Simulation summary

| Compound | Symmetry | Functional | Remark | Result |
|---|---|---|---|---|
| Zr4CrZn3 | P4/mmm | r2SCAN+SOC | - | orbital moment μL of Cr for spins parallel to the c axis -0.037 μ_B; orbital moment of Cr for a-axis magnetisation -0.028 μ_B |
| LaInOSe2 | P4/nmm | r2SCAN+SOC | The undoped crystal's own electrons and holes change the coefficient by 10 μV/K or more up to 10¹⁸ per cm³ at 900 K, and the second set's often at heavier doping and lower temperature too. Those values hang on the gap, and on giving electrons and holes the same relaxation time. r2SCAN usually makes a gap too narrow. HSE06 gives these bands a gap of 1.59 eV | undoped thermopower S at 900 K with relaxation time inversely proportional to the DOS -98 μV/K |
| Cr2SiO4 | Fddd | vdW-DF3-opt2 | - | spin contribution to the Cr magnetic moment 2.54 μ_B |
| ZrFeSb | P63mc | HSE | - | mean density of states in a window of roughly ±0.2 eV centred on EF 0.305 states/eV per atom; DOS spin polarization near EF -21.78 %; largest single-site spin moment (m_max) 2.475 μ_B |
| Fe10O11 | P-1 | r2SCAN+U shifted to the HSE06 gap | - | refractive index in the long-wavelength limit 2.36; ε∞ 5.58; n at 589 nm 2.35; static electronic birefringence 0.198; Δn at 589 nm 0.274; photon energy at which the direct absorption coefficient reaches 1 μm⁻¹ 1.42 eV |
| Sr2Rh4Bi3Sb | P-4m2 | r²SCAN | - | per-atom electron population of the occupied Sb(5s) states 1.6; mean energy of the filled antimony 5s states measured from the Fermi level -9.82 eV; per-atom electron population of the occupied Sb(5p) states 3.5; mean energy of the filled antimony 5p states measured from the Fermi level -3.51 eV |
| Cs2Hg5 | C2/m | r²SCAN | - | real relative permittivity (n² − k²) at 633 nm 2.6; imaginary permittivity ε″ at 633 nm 6.9 |
| amorphous In61Zn39 oxide | - | r2SCAN+rVV10 | a learned potential made the glass | cv (harmonic, 500 K) 0.453 J/(g K); cv (harmonic, 600 K) 0.465 J/(g K) |
| CaCdCu4O6 | Pmm2 | r²SCAN | doubtful: two programs disagree under PBEsol | mean distance to the closest neighbouring atom 1.932 Å; shortest Cu–neighbor distance in the first coordination shell 1.861 Å |
| Na2BiInS4 | P2/m | HSE | - | electron band mass 0.26 mₑ |
| WMnFe | Imma | r²SCAN | - | tungsten electric field gradient (Vzz) 1.65 ×10²¹ V/m²; electric field gradient asymmetry η at the tungsten nucleus 0.33; manganese electric field gradient (Vzz) -1.24 ×10²¹ V/m²; electric field gradient asymmetry η at the manganese nucleus 0.61; magnitude of the Mn quadrupole coupling constant 9.86 MHz; maximum manganese nuclear quadrupole resonance (NQR) frequency 2.78 MHz |
| Y2VO4(PO4) | I-4m2 | r²SCAN | signs depend on the cell's orientation | ionic Pockels tensor component r13^ion -0.61 pm/V; ionic Pockels tensor component r51^ion -0.24 pm/V |